Calculated properties

With PBEsol, we obtain for monoclinic HfTiO4 (hafnium titanate) (space group P2/c) a G_Hill of 50.49 GPa, an isotropic Young's modulus in the Voigt–Reuss–Hill (VRH) scheme of 139.4 GPa, a Poisson's ratio from the Hill-averaged bulk and shear moduli of 0.381, a longitudinal sound velocity v_l (polycrystalline) of 6.397 km/s and a v_t (polycrystal) of 2.809 km/s.
Calculations on TiCoAl (space group Cmcm) with EAM (force field) (remark: doubtful: it relaxed to a cell whose proportions differ from the given one's by over 8%) yield a G_Hill of 40.21 GPa, an isotropic Young's modulus in the Voigt–Reuss–Hill (VRH) scheme of 108.9 GPa, a Poisson's ratio from the Hill-averaged bulk and shear moduli of 0.354, a longitudinal sound velocity v_l (polycrystalline) of 6.014 km/s, a v_t (polycrystal) of 2.860 km/s and an elastic Debye temperature θ_D of 387.8 K.
With PET-OMAD-S (machine-learned potential), we obtain for tetragonal CuAgSrGe2 (space group I-4m2) a G_Hill of 38.09 GPa, an isotropic Young's modulus in the Voigt–Reuss–Hill (VRH) scheme of 96.99 GPa, a C11 of 127.4 GPa, a C12 of 27.55 GPa, a C13 of 51.54 GPa and a C33 of 128.1 GPa.
Calculations on orthorhombic Zn6Ni3Rh2Co (space group Immm) with MACE-MPA-0 (machine-learned potential) yield a G_Hill of 50.38 GPa, an isotropic Young's modulus in the Voigt–Reuss–Hill (VRH) scheme of 136.2 GPa, a highest Γ-point phonon frequency of the simulation cell of 239.9 cm⁻¹, a ΔE_mix vs. Fm-3m RhNiZn2 and Fm-3m CoNiZn2 of 2.652 meV per atom, a Poisson's ratio from the Hill-averaged bulk and shear moduli of 0.352 and a longitudinal sound velocity v_l (polycrystalline) of 4.939 km/s.